First-principles data

formula	symmetry	functional	remark	result	observed
Nb9O21(PO4)	C2	r²SCAN	-	distance to the convex hull 0.0 meV per atom; cohesive energy of the solid 6.64 eV per atom; mass density 4.48 g/cm3	-
tetragonal PaBaRbS₄	I4mm	r²SCAN+rVV10	-	distance to the convex hull 22 meV per atom; cohesive energy of the solid 5.16 eV per atom; mass density 4.42 g/cm3; formation energy with SOC -1.991 eV per atom	-
BaSr2(BO3)2	C2/m	r²SCAN	-	distance to the convex hull 84 meV per atom; cohesive energy of the solid 6.18 eV per atom; mass density 4.47 g/cm3	-
cubic GeF₃	Fm-3m	r²SCAN	-	distance to the convex hull 34 meV per atom; cohesive energy of the solid 4.03 eV per atom; mass density 3.30 g/cm3	-
AcRuO4Br	C2/m	r²SCAN	-	distance to the convex hull 56 meV per atom; cohesive energy of the solid 5.11 eV per atom; mass density 5.31 g/cm3; formation energy with SOC -1.890 eV per atom	-
monoclinic NpCs₂O₂F₄	C2/m	r²SCAN	-	distance to the convex hull 0.0 meV per atom; cohesive energy of the solid 4.91 eV per atom; mass density 5.56 g/cm3; formation energy with SOC -3.271 eV per atom	-
orthorhombic RaB₄S₇	Pmn2₁	r²SCAN	-	distance to the convex hull 23 meV per atom; cohesive energy of the solid 4.75 eV per atom; mass density 3.98 g/cm3; formation energy with SOC -0.845 eV per atom	-
orthorhombic CuGd₂TlS₄	Cmcm	r²SCAN	-	distance to the convex hull 0.0 meV per atom; cohesive energy of the solid 4.89 eV per atom; mass density 6.27 g/cm3; formation energy with SOC -1.637 eV per atom	-
FeC2O4·2H2O	C2/c	r²SCAN+U+rVV10	-	distance to the convex hull 40 meV per atom; mass density 2.52 g/cm3	-
monoclinic UPm₂Ca₃As₆	C2/m	r²SCAN+rVV10	4f levels left out	distance to the convex hull 40 meV per atom; mass density 5.87 g/cm3; formation energy with SOC -1.438 eV per atom	-
hexagonal rubidium calcium fluorocarbonate (RbCa(CO₃)F)	P-6m2	r²SCAN	-	distance to the convex hull 22 meV per atom; cohesive energy of the solid 5.43 eV per atom; mass density 3.24 g/cm3	-
monoclinic VPuCl₅	P2₁/m	r²SCAN+U+rVV10	-	distance to the convex hull 49 meV per atom; mass density 4.36 g/cm3; formation energy with SOC -2.021 eV per atom	-
monoclinic Au₂FeCuO₆	C2/c	r²SCAN+U	-	distance to the convex hull 129 meV per atom; mass density 8.72 g/cm3; formation energy with SOC -0.605 eV per atom	-
tetragonal Sc₂Ra₃S₆	I4/mmm	r²SCAN+rVV10	-	distance to the convex hull 0.0 meV per atom; cohesive energy of the solid 5.20 eV per atom; mass density 5.05 g/cm3; formation energy with SOC -2.302 eV per atom	-
triclinic C₉H₉N₅O	P-1	r²SCAN+rVV10	-	distance to the convex hull 243 meV per atom; cohesive energy of the solid 4.94 eV per atom; mass density 1.55 g/cm3	-
T′-phase lanthanum copper oxide	-	r²SCAN	-	distance to the convex hull 0.0 meV per atom; cohesive energy of the solid 6.18 eV per atom; mass density 6.69 g/cm3	La2CuO4 (Cmce): density = 7.03 g/cm³ (single crystal, annealed in N2)